Sc₂SnC [R-3m, rhombohedral]; r2SCAN+D3(BJ)-ATM; unit cell volume (hexagonal axes) 216.8 Å³; number of atoms in the cell 12; volume per atom 18.07 Å³
CsK₂I₂Br [Cmmm, orthorhombic]; PET-OMat-S (machine-learned potential); unit cell volume (24 atoms) 1188 Å³
ordered GaP₀.₂As₀.₈ [I-4m2, tetragonal]; PET-OMAD-S (machine-learned potential); unit cell volume (20 atoms) 443.2 Å³; volume per atom 22.16 Å³
InAuS [R-3m, rhombohedral]; PET-OMat-S (machine-learned potential); unit cell volume (hexagonal axes) 946.1 Å³; number of atoms in the cell 36
SrSbO₂Cl [Cmcm, orthorhombic]; SevenNet-0+D3(BJ) (machine-learned potential); unit cell volume 375.3 Å³; number of atoms in the cell 20
MgZnAl [I4mm, tetragonal]; rev-vdW-DF2; unit cell volume 104.6 Å³; number of atoms in the cell 6
MnWO₄ [F-43m, cubic]; GGA-PBE; unit cell volume (24 atoms) 664.6 Å³; volume per atom 27.69 Å³
Re₂NiRu [Cmcm, orthorhombic]; r²SCAN; unit cell volume (Z = 4) 212.2 Å³
Sr₅CaHfO₈ [Immm, orthorhombic]; GGA-PBEsol; unit cell volume 498.0 Å³; number of formula units Z 2; volume per atom 16.60 Å³
CuFeSe₂ [P-42m, tetragonal]; optB86b-vdW; unit cell volume 162.7 Å³; number of formula units Z 2
purple plague (AuAl2) [Fm-3m]; GGA-PBE; unit cell volume (12 atoms) 223.3 Å³
hexagonal Rb3Sb [P63/mmc]; GGA-PBEsol; unit cell volume (Z = 2) 381.4 Å³; volume per atom 47.68 Å³
CdInPS [R3m, rhombohedral]; r²SCAN; unit cell volume (hexagonal axes, Z = 3) 307.4 Å³
Zr₂CuSb [P2₁/m, monoclinic]; r²SCAN; unit cell volume (8 atoms) 161.4 Å³
Cd₃Zn₃S₅Se [P3m1, trigonal]; PET-OMat-S (machine-learned potential); unit cell volume 284.1 Å³; number of formula units Z 1
BaPdO₂ [P4/mmm, tetragonal]; GGA-PBE; unit cell volume 67.13 Å³; number of atoms in the cell 4
La₂AuNBr₂ [Ibam, orthorhombic]; r²SCAN; unit cell volume 651.8 Å³; number of formula units Z 4
Ga₆N₅P [Cm, monoclinic]; PBEsol+D3; unit cell volume (24 atoms) 303.3 Å³
zincblende SiGe; GGA-PBEsol; unit cell volume 171.6 Å³; number of formula units Z 4
L12 ScAl₃; GGA-PBE; unit cell volume 69.24 Å³; number of formula units Z 1; volume per atom 17.31 Å³
ordered CdS₀.₂₅Se₀.₇₅ [P-4m2, tetragonal]; GGA-PBEsol; unit cell volume (8 atoms) 218.7 Å³
ReMn₃Co₈Ge₄ [Pm-3m, cubic]; r²SCAN; unit cell volume (16 atoms) 189.3 Å³
Sc₂SnTe₄ [C2/m, monoclinic]; HSE06; unit cell volume (14 atoms) 452.3 Å³
PdZnP [Pnma, orthorhombic]; r²SCAN; unit cell volume (Z = 4) 181.9 Å³; volume per atom 15.16 Å³
InBNP [Pmc2₁, orthorhombic]; PET-OMAD-S (machine-learned potential); unit cell volume (Z = 2) 108.8 Å³
C₂H₅OCl [P2₁, monoclinic]; r2SCAN+D4; unit cell volume (Z = 2) 200.7 Å³
ZrNbNiSi₃ [Amm2, orthorhombic]; PET-OMat-S (machine-learned potential); unit cell volume (12 atoms) 188.0 Å³
wurtzite InP [P6₃mc, hexagonal]; Vashishta (force field); unit cell volume 103.4 Å³; number of atoms in the cell 4; volume per atom 25.84 Å³
SNF [P-421c]; PET-OMat-S+D3(BJ) (machine-learned potential); unit cell volume 352.1 Å³; number of formula units Z 8; volume per atom 14.67 Å³
SrMg₂Au₃ [Cmcm, orthorhombic]; r²SCAN; unit cell volume (24 atoms) 547.0 Å³; volume per atom 22.79 Å³
Ta₂MoB₂ [P4/mbm, tetragonal]; r²SCAN; unit cell volume (10 atoms) 121.2 Å³
BaAlRhO₄ [P3, trigonal]; r²SCAN; unit cell volume (56 atoms) 892.6 Å³